formula  space group  observed  method  result
PrSeF  P4/nmm  -  r2SCAN shifted to the HSE06 gap  ordinary-ray index of refraction at a wavelength of 589 nm 2.76; refractive index along the c axis at 589 nm 2.44
MnTi$_{2}$GeO$_{6}$  R3, rhombohedral  -  r2SCAN+U shifted to the HSE06 gap  ordinary-ray index of refraction at a wavelength of 589 nm 2.77; refractive index along the c axis at 589 nm 2.63
C$_{10}$H$_{8}$F$_{2}$O$_{2}$  P1, triclinic  -  r2SCAN+rVV10 shifted to the HSE06 gap  RI at 589 nm (25° from the c axis) 1.62; refractive index n$_{a}$ at 589 nm 1.73; principal refractive index at 589 nm (38° from b) 1.84
KSnBi  P6$_{3}$mc, hexagonal  -  r2SCAN shifted to the HSE06 gap + spin-orbit coupling  ordinary-ray index of refraction at a wavelength of 589 nm 4.20; refractive index along the c axis at 589 nm 3.02
RhPSe  P21/c  -  r2SCAN shifted to the HSE06 gap  n (λ = 589 nm, E nearly ⊥ bc) 4.64; real part of the refractive index for E ∥ b at 589 nm 5.03; RI at 589 nm (3° from the c axis) 5.29
CuIn2S4  Imma  -  r2SCAN shifted to the HSE06 gap  refractive index n$_{a}$ at 589 nm 2.15; real part of the refractive index for E ∥ b at 589 nm 3.41; refractive index along the c axis at 589 nm 2.57
K$_{2}$Li$_{4}$BiSb  Pmm2, orthorhombic  -  r2SCAN+rVV10 shifted to the HSE06 gap  refractive index n$_{a}$ at 589 nm 3.03; real part of the refractive index for E ∥ b at 589 nm 3.13; refractive index along the c axis at 589 nm 3.45
Ba3MgPa2O9  P-3m1  -  r2SCAN shifted to the HSE06 gap  ordinary-ray index of refraction at a wavelength of 589 nm 1.97; refractive index along the c axis at 589 nm 1.99
monoclinic SrCrO$_{4}$  -  refractive index 2.01  r2SCAN shifted to the HSE06 gap  real part of the refractive index for E ∥ b at 589 nm 2.06; 589 nm index of refraction with vibration direction nearly normal to (001) 2.08; 589 nm refractive index along an indicatrix axis inclined at 6° to a 2.15
CuNO$_{3}$  R-3c, rhombohedral  -  r2SCAN shifted to the HSE06 gap  ordinary-ray index of refraction at a wavelength of 589 nm 4.28; refractive index along the c axis at 589 nm 2.74
Li$_{4}$CrNbTe$_{2}$O$_{12}$  P1, triclinic  -  r2SCAN shifted to the HSE06 gap  n (λ = 589 nm, E nearly ⊥ bc) 2.07; principal refractive index at 589 nm (46° from b) 2.08; RI at 589 nm (42° from the c axis) 2.11
LaNpO$_{5}$  C2/c, monoclinic  -  r2SCAN shifted to the HSE06 gap  refractive index along the c axis at 589 nm 2.10; RI (589 nm, ⊥ bc plane) 2.15; real part of the refractive index for E ∥ b at 589 nm 2.24
CoTaO4  P2/c  -  r2SCAN+U shifted to the HSE06 gap  real part of the refractive index for E ∥ b at 589 nm 2.43; 589 nm refractive index along an indicatrix axis inclined at 37° to a 2.46; RI at 589 nm (39° from the c axis) 2.54
Cs$_{3}$PuBr$_{7}$  Cm, monoclinic  -  r2SCAN+rVV10 shifted to the HSE06 gap  589 nm refractive index along an indicatrix axis inclined at 45° to a 1.90; principal refractive index at 589 nm (4° from b) 1.95; RI at 589 nm (25° from the c axis) 2.08
CaMnOSe  Cmc21  -  r2SCAN shifted to the HSE06 gap  refractive index n$_{a}$ at 589 nm 2.43; real part of the refractive index for E ∥ b at 589 nm 2.30; refractive index along the c axis at 589 nm 2.29
SrBiO$_{2}$Br  Cmcm, orthorhombic  -  r2SCAN shifted to the HSE06 gap + spin-orbit coupling  refractive index n$_{a}$ at 589 nm 2.13; real part of the refractive index for E ∥ b at 589 nm 2.02; refractive index along the c axis at 589 nm 2.17
CuGaIBr$_{3}$  P1, triclinic  -  r2SCAN+rVV10 shifted to the HSE06 gap  principal refractive index at 589 nm (31° from b) 2.04; RI at 589 nm (32° from the c axis) 2.06; principal refractive index at 589 nm (62° from b) 2.12
NaTlPb$_{2}$Cl$_{6}$  R3, rhombohedral  -  r2SCAN+rVV10 shifted to the HSE06 gap  ordinary-ray index of refraction at a wavelength of 589 nm 2.03; refractive index along the c axis at 589 nm 2.00
Sr$_{2}$BiInS$_{5}$  Cmc2$_{1}$, orthorhombic  -  r2SCAN+rVV10 shifted to the HSE06 gap  refractive index n$_{a}$ at 589 nm 2.83; real part of the refractive index for E ∥ b at 589 nm 2.71; refractive index along the c axis at 589 nm 2.78
K$_{3}$Tl$_{3}$PbO$_{8}$  R-3m, rhombohedral  -  r2SCAN shifted to the HSE06 gap  ordinary-ray index of refraction at a wavelength of 589 nm 2.22; refractive index along the c axis at 589 nm 2.04
LiTbW$_{2}$O$_{8}$  P2/c, monoclinic  -  r2SCAN shifted to the HSE06 gap  real part of the refractive index for E ∥ b at 589 nm 2.08; n (λ = 589 nm, E nearly ⊥ bc) 2.10; RI at 589 nm (10° from the c axis) 2.19
Bi$_{3}$Mn$_{4}$O$_{12}$(NO$_{3}$)  P312, trigonal  -  r2SCAN+U+rVV10 shifted to the HSE06 gap  ordinary-ray index of refraction at a wavelength of 589 nm 2.61; refractive index along the c axis at 589 nm 2.48
KCr$_{3}$S$_{5}$  C2/m, monoclinic  -  r2SCAN shifted to the HSE06 gap  589 nm refractive index along an indicatrix axis inclined at 10° to a 3.00; 589 nm index of refraction with vibration direction nearly normal to (001) 3.09; real part of the refractive index for E ∥ b at 589 nm 3.25
K$_{2}$Ce(PO$_{4}$)$_{2}$  I4$_{1}$/amd, tetragonal  -  r2SCAN shifted to the HSE06 gap  ordinary-ray index of refraction at a wavelength of 589 nm 1.80; refractive index along the c axis at 589 nm 1.82